formula	space group	case	functional	remark	result
CaOCl	C2/m	atomically thin sheet, 2-layer stack	vdW-DF-C09	-	hole mass (harmonic mean over directions) 1.721 m_e
Ca$_2$MnN$_3$	C2/c	T/K = 600	r²SCAN	-	lattice thermal conductivity 1.5 W/(m K); isotopically pure lattice thermal conductivity 1.5 W/(m K); lattice thermal conductivity in 100 nm grains 1.5 W/(m K); lattice thermal diffusivity 0.53 mm²/s; isochoric heat capacity 2.86 MJ/(m³ K); heat capacity weighted anharmonic linewidth percent of frequency 7.1
samarium orthoniobate (SmNbO$_4$)	C2/c	T/K = 300	r²SCAN	-	frequency below which heat is carried in 100 nm grains (50%) 87 cm-1; frequency below which heat is carried in 100 nm grains (90%) 365 cm-1
Li$_3$Mn$_4$O$_8$	C2/m	-	r2SCAN+U	-	effective density of valence states at 300 K 1.8e+20 per cm³; distance to the next valence band of its spin 0.06 eV; distance to the valence top of the other spin 0.16 eV
V$_2$Nb$_2$O$_7$	C2/m	in the unit cell of V$_2$Ti$_2$O$_7$	HSE06	-	largest spin moment on one atom 2.194 μB
RuPt$_2$Ag	P4/mmm	-	PET-OMAD-S (machine-learned potential)	-	lowest optical phonon at the zone centre (negative if imaginary) 88.88 cm⁻¹
3R-molybdenum(IV) sulfide	R3m	-	GW (G0W0 from r2SCAN)	-	computed least direct gap 2.10 eV; quasiparticle weight at valence top 0.75; quasiparticle weight at conduction bottom 0.74; computed band gap with spin-orbit coupling 1.37 eV; computed least direct gap with spin-orbit coupling 2.02 eV
Ga$_5$AlN$_3$As$_3$	P31m	-	GGA-PBEsol	-	volume 16.4 Å³/atom
Y2CrAuC	P4/mmm	-	r²SCAN	-	sizes of spin moments (with spin-orbit coupling, Cr) 2.33 μB; sizes of spin moments (with spin-orbit coupling, C) 0.23 μB; net spin moment (with spin-orbit coupling) 2.53 μB per formula unit
Ca$_3$SiBr$_2$	Immm	-	r²SCAN	-	volume 29.0 Å³/atom
C$_{20}$H$_{16}$Cl$_2$O$_4$S$_2$	P$\bar{1}$	-	r2SCAN+rVV10	-	hole mass (at 7° from [011]) 1.6 m_e; hole mass (at 21° from the normal to the bc plane) 5.0 m_e; hole mass (at 22° from [1−11]) 7.2 m_e
PtAlSn	F$\bar{4}$3m	-	r²SCAN	metallic, and in good metals electrons carry most of the heat	electronic thermal conductivity by Wiedemann Franz at 300 K 84 W/(m K); bulk over shear modulus 3.50; longitudinal sound speed 4.36 km/s; transverse sound speed 1.98 km/s; mean sound speed 2.24 km/s; Debye temperature 247 K; minimum lattice thermal conductivity 0.64 W/(m K)